[r²SCAN] Mo3TiB8 [P6/mmm]: cell volume V = 103.8 Å³, number of atoms in the cell = 12, volume per atom = 8.650 Å³